DFT results

| Formula | Theory | Remark | Result |
|---|---|---|---|
| Sm(0001) grown on Ti3Al(0001) | r2SCAN+rVV10 | - | work of interfacial separation 2.90 J m-2; shortest distance across the interface 2.91 Å; work function difference (Sm minus Ti3Al) -1.05 eV |
| cubic CdSe(110) grown on Gd2O3(110) | r2SCAN+rVV10 | - | work of interfacial separation 0.679 J m-2; shortest distance across the interface 2.17 Å; dipole-induced potential shift at the interface 2.01 eV |
| ScAl3(111) grown on ZnO(11-20) | r2SCAN+rVV10 | this method failed a lab check: work of separation | work of interfacial separation 2.02 J m-2 |
| Pa-3 SrN2O6(100) on I-42d CaGeN2(001) | r2SCAN+rVV10 | - | work of interfacial separation 1.10 J m-2; shortest distance across the interface 2.31 Å; dipole-induced potential shift at the interface 0.60 eV |
| Nb2AlC(0001) grown on PrOCl(001) | r2SCAN+rVV10 | this method failed a lab check: work of separation | work of interfacial separation 1.04 J m-2 |
| AlTi4N3(0001) grown on AlP(111)A | r2SCAN+rVV10 | this method failed a lab check: work of separation | work of interfacial separation 2.97 J m-2 |
| P-3m1 ZrSe2(0001) on Pnma GeSe(100) | r2SCAN+rVV10 | - | work of interfacial separation 0.323 J m-2; shortest distance across the interface 3.25 Å; dipole-induced potential shift at the interface 0.398 eV |
| cubic La2O3(110) grown on BaSnO3(110) | r2SCAN+rVV10 | - | work of interfacial separation 1.08 J m-2; shortest distance across the interface 2.40 Å; dipole-induced potential shift at the interface -1.04 eV |
| Pd(111) on a WO3(001) substrate | r2SCAN+rVV10 | this method failed a lab check: a work of adhesion's change between two substrates | work of separation (WoS) 0.74 J m-2; work of adhesion W_ad (at most 2γ_metal) 0.74 J m-2; equilibrium wetting angle θ_eq 127 deg |
| P4/ncc Sr3SiO5(110) on Pnma SrCO3(101) | r2SCAN+rVV10 | - | work of interfacial separation 0.775 J m-2; shortest distance across the interface 2.26 Å; dipole-induced potential shift at the interface 0.142 eV |
| KN3(100) grown on ScPO4(100) | r2SCAN+rVV10 | - | work of interfacial separation 1.07 J m-2; shortest distance across the interface 2.30 Å; dipole-induced potential shift at the interface -1.40 eV |
| Zn(0001) on a baddeleyite-type ZrO2(−111) substrate | r2SCAN+rVV10 | this method failed a lab check: a work of adhesion's change between two substrates | work of separation (WoS) 0.630 J m-2; work of adhesion W_ad (at most 2γ_metal) 0.634 J m-2; equilibrium wetting angle θ_eq 84.3 deg |
| AgMg(110) on an Al-terminated Ti2AlC(0001) substrate | r2SCAN+rVV10 | - | work of separation (WoS) 2.00 J m-2; work of adhesion W_ad (at most 2γ_metal) 2.00 J m-2; equilibrium wetting angle θ_eq 33 deg; interface spacing 2.29 Å |
| Ir3Si(001) grown on SrN2O6(100) | r2SCAN+rVV10 | this method failed a lab check: work of separation | work of interfacial separation 1.09 J m-2 |
| CuGaSe2(101) grown on LaVO4(011) | r2SCAN+rVV10 | - | work of interfacial separation 0.532 J m-2; shortest distance across the interface 1.92 Å; dipole-induced potential shift at the interface 0.880 eV |
| IrO2(101) grown on TiO2(101) (P42/mnm) | r2SCAN+rVV10 | this method failed a lab check: work of separation | work of interfacial separation 3.59 J m-2 |
| P6/mmm LaCu2(10-11) on P21/c La2Si2O7(001) | r2SCAN+rVV10 | this method failed a lab check: work of separation | work of interfacial separation 1.04 J m-2 |
| Sb(01-15) grown on MnPt(110) | r2SCAN+rVV10 | - | work of interfacial separation 1.86 J m-2; shortest distance across the interface 2.63 Å; work function difference (Sb minus MnPt) -0.39 eV |
| P-4m2 Ga2AsP(112) [zincblende (110)] on P-43m Cu3TaS4(110) | r2SCAN+rVV10 | - | work of interfacial separation 0.76 J m-2; shortest distance across the interface 2.21 Å; dipole-induced potential shift at the interface -1.46 eV |
| CuBSe2(101) grown on Si(110), lattice match 3 | r2SCAN+rVV10 | - | work of interfacial separation 1.54 J m-2; shortest distance across the interface 2.31 Å; dipole-induced potential shift at the interface -0.395 eV |
| Sr3BiN(110) grown on PtS(101) | r2SCAN+rVV10 | - | work of interfacial separation 1.35 J m-2; shortest distance across the interface 2.91 Å; dipole-induced potential shift at the interface -3.27 eV |
| Cmcm LaRh(010) on Im-3m W(110) | r2SCAN+rVV10 | - | work of interfacial separation 2.80 J m-2; shortest distance across the interface 2.52 Å; work function difference (LaRh minus W) -2.16 eV |
| InSe(0001) (P63/mmc) grown on CdO(100) | r2SCAN+rVV10 | - | work of interfacial separation 0.467 J m-2; shortest distance across the interface 2.99 Å; dipole-induced potential shift at the interface -0.216 eV |
| Os(0001) on WB(112) (α-MoB structure) | r2SCAN+rVV10 | - | work of separation (WoS) 5.18 J m-2; work of adhesion W_ad (at most 2γ_metal) 5.18 J m-2; equilibrium wetting angle θ_eq 65 deg; interface spacing 1.70 Å |